Simulation summary

| Crystal | Space group | Functional | Result |
|---|---|---|---|
| GeSi7 | Pmm2 | r²SCAN | lowest optical phonon frequency at Γ (imaginary shown as negative) 112.4 cm-1; linear CTE α$_{avg}$ (300 K) 3.160 10⁻⁶/K; Grüneisen γ(300 K) 0.546; heat capacity C$_{p}$ at 300 K 161.44 J/(mol K); S_298.15 160.16 J/(mol K) |
| NiPd2Cu3P6 | R-3 | PBEsol+DMFT | Sommerfeld coefficient γ 10.97 mJ/(mol K²) |